Simulation summary

Compound & Symmetry & System & Method & Remark & Result \\
\hline
Tl2AsF5 & I4mm & - & PBEsol & - & frequency of the lowest Γ-point optical mode (negative values denote imaginary frequencies) -26.77 1/cm; ⟨ε_∞⟩ 3.067; long-wavelength index of refraction (isotropic average) 1.751; double refraction (n_e − n_o) -0.004 \\
Ba3Mn2MoO9 & P-3m1 & - & r²SCAN+U & - & Fermi-level DOS projected onto Ba 5d orbitals (per eV per Ba atom) 0.00; Fermi-level DOS projected onto Mn 3d orbitals (per eV per Mn atom) 0.11; Fermi-level DOS projected onto Mo 4d orbitals (per eV per Mo atom) 0.009; Fermi-level DOS projected onto O 2p orbitals (per eV per O atom) 0.021 \\
ordered Ga0.2Al0.8As0.4Sb0.6 & I-4m2 & (100) facet, 6.3 Å slab & HISS & - & calculated E_gap 0.68 eV \\
CsNa4CuO2Se & P4/mmm & - & PBEsol & - & frequency of the lowest Γ-point optical mode (negative values denote imaginary frequencies) 40.89 1/cm \\
MoCd6 & Fm-3m & - & PET-OMat-S (machine-learned potential) & without LO-TO splitting & highest phonon wavenumber at q = 0 (without LO–TO splitting) 175 1/cm \\
ordered Cs0.5Na2Li0.5Lu5O9 & C2/m & - & r2SCAN & - & modulus of rigidity 30 GPa; Young's modulus E 77 GPa \\
Ag3AuO2 & R-3m & - & r2SCAN & - & density 8.61 g/cm³ \\
Ba4GaI3 & P2/c & - & r²SCAN+rVV10 & - & largest atomic magnetic moment 0.09 μB; J_s 0.01 T; magnitude of the spin polarisation of the Fermi-level density of states 41 % \\